* sphalerite-type CdSe: AM05 conventional cell volume (8 atoms) 228.4 Å³
* BC₈N (No. 156): r2SCAN+rVV10 unit-cell volume 87.00 Å³, number of formula units Z 1
* Ga₂Te₅ (No. 12): rev-vdW-DF2 cell volume 445.3 Å³, number of formula units Z 2
* Zn₃Hg₄STe₆ (No. 160): r2SCAN cell volume V (hexagonal axes, 42 atoms) 1308 Å³
* Mg3S2Se (P-3m1): PET-MAD-S 1.6 (machine-learned potential) volume of the conventional unit cell 111.5 Å³, number of formula units Z 1
* VAlC₂ (No. 156): optB88-vdW cell volume 44.21 Å³, number of formula units Z 1, volume per atom 11.05 Å³
* Ru2Pt (I4/mmm): r2SCAN+rVV10 unit-cell volume 83.86 Å³, number of formula units Z 2
* YHfNi₂ (No. 123): MACE-MPA-0 (machine-learned potential) unit cell volume (4 atoms) 72.03 Å³, volume per atom 18.01 Å³
* LaFe2GeN (Cmcm): r2SCAN unit cell volume 310.6 Å³, number of atoms in the cell 20
* Sr₃AgSn₃ (No. 12): PBEsol volume of the unit cell (Z = 4) 852.3 Å³, volume per atom 30.44 Å³
* MnFe₃ (No. 221): PET-OMAD-S (machine-learned potential) volume of the conventional unit cell (Z = 1) 39.83 Å³, volume per atom 9.957 Å³
* Tl₂CuMnBr₅ (No. 36): r2SCAN+U+rVV10 cell volume 1021 Å³, number of atoms in the cell 36
* CuSn₂ZnO₄ (No. 129): PBE+D3(BJ) volume of the unit cell (16 atoms) 233.3 Å³
* Li₈SnO₆ (No. 185): LDA unit cell volume 280.4 Å³, number of formula units Z 2
* GaAl₂P₃ (No. 157): r2SCAN unit cell volume (Z = 2) 245.7 Å³, volume per atom 20.47 Å³
* U₃O₈ (No. 65): SevenNet-l3i5 (machine-learned potential) unit cell volume (22 atoms) 338.5 Å³
* Fe₂CoAl (No. 216): EAM (force field) cell volume V 197.0 Å³, number of formula units Z 4, volume per atom 12.31 Å³
* HgMo2Te4 (P-3m1): r2SCAN+rVV10 conventional cell volume 185.6 Å³, number of formula units Z 1, volume per atom 26.52 Å³
* green phase BaSm₂CuO₅: r2SCAN0 unit-cell volume 513.0 Å³, number of atoms in the cell 36
* YNbCoZn (No. 38): PBE cell volume V (8 atoms) 145.8 Å³, volume per atom 18.23 Å³
* Ti₃Zn (No. 223): PBEsol unit cell volume (8 atoms) 123.9 Å³, volume per atom 15.48 Å³
* Tl9Sb2AsS9 (P3m1): PET-OMAD-S (machine-learned potential) volume of the unit cell 552.1 Å³, number of formula units Z 1
* orthorhombic KCdF₃: r2SCAN cell volume (Z = 4) 323.4 Å³
* Ca₃SeO₆ (No. 148): r2SCAN+rVV10 cell volume V (hexagonal axes) 363.9 Å³, number of atoms in the cell 30
* RbH₂PO₄ (No. 11): MACE-MPA-0 (machine-learned potential) volume of the conventional unit cell 227.4 Å³, number of atoms in the cell 16
* InAl₃₁Ge₁₆Te₁₆ (No. 3): HSEsol unit cell volume 1688 Å³, number of formula units Z 1
* Ni4TiSiO8 (F-43m): CHGNet 0.3.0 (machine-learned potential) cell volume V (56 atoms) 570.2 Å³
* SiO₂ (No. 12): r2SCAN unit cell volume 146.7 Å³, number of formula units Z 6
* GaIn3AlN5 (Imm2): r2SCAN unit cell volume 271.1 Å³, number of formula units Z 2
* HgS (No. 221): rSCAN cell volume 40.78 Å³, number of formula units Z 1
* MnFeCo (No. 62): r2SCAN unit cell volume (Z = 4) 148.7 Å³
* WAlB (No. 63): r2SCAN cell volume 138.4 Å³, number of formula units Z 4, volume per atom 11.53 Å³